Simulation summary

monoclinic HgIn4I2Cl2 [C2/m, no. 12] / r2SCAN+rVV10 / dNN(In–Cl) 2.83 Å / dNN(Hg–In) 3.09 Å / dNN(In–I) 3.21 Å
R-3m Pt3Te4(0001) on Pnma YAlO3(110) / r2SCAN+rVV10 (remark: this method failed a lab check: work of separation) / work of separation 0.41 J m-2
tetragonal Mn3Pd4Sn [I4/mmm, no. 139] / r2SCAN / logarithmic derivative of the magnetic moment with respect to volume 0.35 / B 137 GPa
triclinic CsAuSe2O8 [P-1, no. 2] / PBEsol (remark: doubtful) / hole effective mass (harmonic mean over directions) 2.919 m_0
tetragonal YAgIn5 [P4/mmm, no. 123] / r2SCAN / 450 nm reflectance 66 % / 550 nm reflectance 69 % / 633 nm reflectance 71 % / 650 nm reflectance 71 %
tetragonal Cu4Ge (110) [I4/m, no. 87], top layer Ge, then Cu / r2SCAN / E_vac − EF 4.93 eV
tetragonal Sc3MgNi2 [P4/mmm, no. 123] / r2SCAN / modulus of rigidity 39.9 GPa / Young's modulus 102 GPa / Poisson's ratio (μ) 0.28 / volumetric mass density 4.17 g/cm^3 / B 73.6 GPa / universal elastic anisotropy index 0.52
orthorhombic ScCrO2Cl2 [Pmm2, no. 25] / r2SCAN+U+rVV10 / electron effective mass along a 1.0 m_0 / me*[001] 3.1 m_0 / me* along b 4.8 m_0
monoclinic C12H14BiBr5N2 [P2_1, no. 4] / HSE06 / calculated band-gap energy 2.27 eV
tetragonal ordered Sn0.25Ge0.5Si0.25 [I-42d, no. 122], positive charge carriers (holes) / r2SCAN+SOC (remark: The undoped crystal's own electrons and holes change the coefficient by 10 μV/K or more up to 10¹⁸ per cm³ at 600 K and up to 10¹⁹ at 900 K, and the second set's often at heavier doping and lower temperature too. Those values, of which some even have their sign reversed, hang on the gap, and on giving electrons and holes the same relaxation time. r2SCAN usually makes a gap too narrow. HSE06 gives these bands a gap of 0.92 eV) / thermopower S with 1e+18 carriers/cm³ at 600 K 476 uV/K / thermopower S with 1e+19 carriers/cm³ at 600 K 320 uV/K / thermopower S with 1e+20 carriers/cm³ at 600 K 156 uV/K / thermopower S with 1e+21 carriers/cm³ at 600 K 61 uV/K
orthorhombic V3WCN2 [Imm2, no. 44], +2.4% biaxial strain in the (010) plane / PBEsol+DMFT / calculated band-gap energy 0.00 eV
monoclinic CrRhSe4 [C2/m, no. 12] / HSE06 / calculated band-gap energy 0.00 eV
tetragonal ZnBeSi2N4 [I-4, no. 82], V_Be center, in the growth that favours it most / r2SCAN with HSE06 band edges / defect formation energy ΔHD,q (q = -1, EF = EV) 6.45 eV / defect formation energy ΔHD,q (q = -2, EF = EV) 8.48 eV
cubic ScPdSb(110)/tetragonal La2O2Te(103) / r2SCAN+rVV10 with HSE06 band edges / valence-band edge of ScPdSb above that of La2O2Te 1.39 eV / conduction-band edge of ScPdSb above that of La2O2Te -0.83 eV
hexagonal Sc6FeGa2 [P-62m, no. 189] / r2SCAN / logarithmic derivative of the magnetic moment with respect to volume 0.94 / B 73.0 GPa
ordered inverse spinel MgGa2O4 [P4_122, no. 91], V_O center, site 8d at 0.01 0.26 0.75 / r2SCAN with HSE06 band edges (remark: further charges may be stable) / emission linewidth at 300 K for hole capture by the +1 charge state 0.74 eV